DFT results

formula; space group; theory; calculated energy gap including spin-orbit interaction [eV]
Sb₃TeSe₆; P2₁/m; r2SCAN+rVV10; 0.00
Y6P2TeSe3; C2/m; HSE06 hybrid DFT; 0.00
Pd₄Pt₄Ga; I4/mmm; r2SCAN meta-GGA; 0.00
Mn₂Pt₉Al; P4/mmm; r2SCAN meta-GGA; 0.00
TiNi9Sn2; P4/mmm; r2SCAN meta-GGA; 0.00
CeTeS; Pnma; r2SCAN+rVV10; 0.00
CrIr₅; Cmmm; r2SCAN meta-GGA; 0.00
Ta₄Nb₂Sn₃C₃; C2/c; r2SCAN meta-GGA; 0.00
YbAuIn; P-62m; r2SCAN meta-GGA; 0.00
Sr2Rh3Sb4; Fmmm; r2SCAN meta-GGA; 0.00
LaPTe; Pnma; r2SCAN+rVV10; 0.00
MgZrAu₂Zn₂; P3̄m1; r2SCAN meta-GGA; 0.00